First-principles data

- HfTaVO6 in #102: r2SCAN+U B/G ratio 2.42, P-wave velocity V_P 6.63 km/s, shear sound velocity 3.43 km/s, Debye sound velocity v_D 3.84 km/s, θ_D 504 K, κ_min 1.5 W/m-K
- Rh3Zn7 in C2/m: r2SCAN (remark: metallic, and in good metals electrons carry most of the heat) B/G ratio 2.55, P-wave velocity V_P 4.98 km/s, shear sound velocity 2.53 km/s, Debye sound velocity v_D 2.83 km/s, θ_D 354 K, κ_min 0.98 W/m-K
- Ir7Si in Fm-3m: r2SCAN (remark: metallic, and in good metals electrons carry most of the heat) B/G ratio 1.70, P-wave velocity V_P 5.56 km/s, shear sound velocity 3.19 km/s, Debye sound velocity v_D 3.55 km/s, θ_D 438 K, κ_min 1.1 W/m-K
- Ni3PdO6 in #146: r2SCAN+U B/G ratio 2.17, P-wave velocity V_P 7.14 km/s, shear sound velocity 3.82 km/s, Debye sound velocity v_D 4.26 km/s, θ_D 595 K, κ_min 1.8 W/m-K
- RaGe6N8 in #44: r2SCAN B/G ratio 1.66, P-wave velocity V_P 6.28 km/s, shear sound velocity 3.63 km/s, Debye sound velocity v_D 4.03 km/s, θ_D 498 K, κ_min 1.3 W/m-K
- Ca2Hg in #62: r2SCAN (remark: metallic, and in good metals electrons carry most of the heat) B/G ratio 2.37, P-wave velocity V_P 3.11 km/s, shear sound velocity 1.61 km/s, Debye sound velocity v_D 1.81 km/s, θ_D 171 K, κ_min 0.36 W/m-K
- Cu5O2(SeO3)2Cl2 in P21/c: r2SCAN B/G ratio 1.74, P-wave velocity V_P 3.80 km/s, shear sound velocity 2.17 km/s, Debye sound velocity v_D 2.41 km/s, θ_D 296 K, κ_min 0.77 W/m-K
- RbCrUO6(OH)·H2O in P21/c: r2SCAN B/G ratio 1.84, P-wave velocity V_P 2.82 km/s, shear sound velocity 1.58 km/s, Debye sound velocity v_D 1.76 km/s, θ_D 215 K, κ_min 0.56 W/m-K
- Y2Ga4Al3 in #64: r2SCAN (remark: metallic, and in good metals electrons carry most of the heat) B/G ratio 1.68, P-wave velocity V_P 5.30 km/s, shear sound velocity 3.05 km/s, Debye sound velocity v_D 3.39 km/s, θ_D 378 K, κ_min 0.89 W/m-K
- VPt12Zn3 in #123: r2SCAN (remark: metallic, and in good metals electrons carry most of the heat) B/G ratio 2.67, P-wave velocity V_P 4.45 km/s, shear sound velocity 2.22 km/s, Debye sound velocity v_D 2.49 km/s, θ_D 303 K, κ_min 0.82 W/m-K
- Cr5GeB2 in #140: r2SCAN (remark: metallic, and in good metals electrons carry most of the heat) B/G ratio 1.11, P-wave velocity V_P 7.11 km/s, shear sound velocity 4.55 km/s, Debye sound velocity v_D 5.00 km/s, θ_D 670 K, κ_min 1.8 W/m-K
- Pd4As in #114: r2SCAN (remark: metallic, and in good metals electrons carry most of the heat) B/G ratio 4.74, P-wave velocity V_P 4.40 km/s, shear sound velocity 1.79 km/s, Debye sound velocity v_D 2.02 km/s, θ_D 242 K, κ_min 0.71 W/m-K
- SrGe4O9 in P321: r2SCAN B/G ratio 2.28, P-wave velocity V_P 5.69 km/s, shear sound velocity 2.99 km/s, Debye sound velocity v_D 3.35 km/s, θ_D 427 K, κ_min 1.2 W/m-K
- VCoRuAl in #216: r2SCAN (remark: metallic, and in good metals electrons carry most of the heat) B/G ratio 2.13, P-wave velocity V_P 6.74 km/s, shear sound velocity 3.62 km/s, Debye sound velocity v_D 4.04 km/s, θ_D 518 K, κ_min 1.4 W/m-K
- Mn2FeRh3 in #123: r2SCAN (remark: metallic, and in good metals electrons carry most of the heat) B/G ratio 2.10, P-wave velocity V_P 5.74 km/s, shear sound velocity 3.10 km/s, Debye sound velocity v_D 3.46 km/s, θ_D 429 K, κ_min 1.2 W/m-K
- Sr2Ni4SbAs3 in #115: r2SCAN (remark: metallic, and in good metals electrons carry most of the heat) B/G ratio 2.29, P-wave velocity V_P 4.68 km/s, shear sound velocity 2.46 km/s, Debye sound velocity v_D 2.75 km/s, θ_D 312 K, κ_min 0.78 W/m-K
- Rb3AsSe16 in #203: r2SCAN+rVV10 B/G ratio 2.44, P-wave velocity V_P 2.59 km/s, shear sound velocity 1.33 km/s, Debye sound velocity v_D 1.49 km/s, θ_D 145 K, κ_min 0.31 W/m-K
- Sr2Ag4Zn3In in P-4m2: r2SCAN (remark: metallic, and in good metals electrons carry most of the heat) B/G ratio 4.11, P-wave velocity V_P 3.34 km/s, shear sound velocity 1.43 km/s, Debye sound velocity v_D 1.62 km/s, θ_D 171 K, κ_min 0.43 W/m-K
- LiBeAs in #129: r2SCAN B/G ratio 1.51, P-wave velocity V_P 5.54 km/s, shear sound velocity 3.28 km/s, Debye sound velocity v_D 3.64 km/s, θ_D 445 K, κ_min 1.1 W/m-K
- YNiSn in #189: r2SCAN (remark: metallic, and in good metals electrons carry most of the heat) B/G ratio 1.73, P-wave velocity V_P 4.92 km/s, shear sound velocity 2.81 km/s, Debye sound velocity v_D 3.12 km/s, θ_D 344 K, κ_min 0.80 W/m-K
- Ag3AuTe2 in P-1: r2SCAN+rVV10 (remark: metallic, and in good metals electrons carry most of the heat) B/G ratio 2.53, P-wave velocity V_P 2.36 km/s, shear sound velocity 1.20 km/s, Debye sound velocity v_D 1.34 km/s, θ_D 140 K, κ_min 0.32 W/m-K
- TaNbRu in #156: r2SCAN (remark: metallic, and in good metals electrons carry most of the heat) B/G ratio 2.23, P-wave velocity V_P 5.49 km/s, shear sound velocity 2.91 km/s, Debye sound velocity v_D 3.25 km/s, θ_D 382 K, κ_min 0.98 W/m-K
- ordered Cd0.8Zn0.2O in #160: r2SCAN B/G ratio 6.43, P-wave velocity V_P 4.56 km/s, shear sound velocity 1.64 km/s, Debye sound velocity v_D 1.86 km/s, θ_D 223 K, κ_min 0.71 W/m-K
- Ta3Mo2Au in P4/mmm: r2SCAN (remark: metallic, and in good metals electrons carry most of the heat) B/G ratio 3.56, P-wave velocity V_P 4.51 km/s, shear sound velocity 2.04 km/s, Debye sound velocity v_D 2.30 km/s, θ_D 266 K, κ_min 0.72 W/m-K